DFT results

r2SCAN+DMFT at 600 K, paramagnetic gives V$_5$CrGa$_3$N$_3$ (P3m1) an instantaneous local moment by DMFT of 3.76 μB, a lasting local moment by DMFT of 3.49 μB and a paramagnet's gap by DMFT of 0.0 eV.